{"formula": "Al6C3N2", "sg": "R-3m, No. 166", "xc": "r2SCAN meta-GGA", "elastic shear modulus [GPa]": 120, "Young's modulus [GPa]": 295, "Poisson's ratio (μ)": 0.22, "crystallographic density Dx [g/cm³]": 3.04, "K [GPa]": 178, "universal elastic anisotropy index": 0.21, "observed": "density 3.04 g/cm³"}
{"formula": "Zr5Ge3", "sg": "P63/mcm, No. 193", "xc": "r2SCAN meta-GGA", "elastic shear modulus [GPa]": 80, "Young's modulus [GPa]": 200}
{"formula": "InAlO3", "sg": "P63/mmc", "xc": "r²SCAN+rVV10", "elastic shear modulus [GPa]": 99, "Young's modulus [GPa]": 257}
{"formula": "NbTl3Se4", "sg": "I-43m, No. 217", "xc": "r²SCAN+rVV10", "elastic shear modulus [GPa]": 7.6, "Young's modulus [GPa]": 20.7, "Poisson's ratio (μ)": 0.37, "crystallographic density Dx [g/cm³]": 6.99, "K [GPa]": 26.0, "universal elastic anisotropy index": 3.9}
{"formula": "WNbTe4", "sg": "Cm, No. 8", "xc": "r²SCAN+rVV10", "elastic shear modulus [GPa]": 24.2, "Young's modulus [GPa]": 62.0, "Poisson's ratio (μ)": 0.28, "crystallographic density Dx [g/cm³]": 8.34, "K [GPa]": 40.2, "universal elastic anisotropy index": 5.1}
{"formula": "AuCd-type PtNb", "xc": "r2SCAN meta-GGA", "elastic shear modulus [GPa]": 106, "Young's modulus [GPa]": 276}
{"formula": "SrLa3Ru", "sg": "Cmmm", "xc": "r2SCAN meta-GGA", "elastic shear modulus [GPa]": 13, "Young's modulus [GPa]": 35}
{"formula": "Ni3La4Ge", "sg": "Amm2, No. 38", "xc": "r2SCAN meta-GGA", "elastic shear modulus [GPa]": 11, "Young's modulus [GPa]": 31}
{"formula": "SnMgBa", "sg": "P4/nmm, No. 129", "xc": "r2SCAN meta-GGA", "elastic shear modulus [GPa]": 22.4, "Young's modulus [GPa]": 54.8, "Poisson's ratio (μ)": 0.22, "crystallographic density Dx [g/cm³]": 4.67, "K [GPa]": 32.9, "universal elastic anisotropy index": 0.36}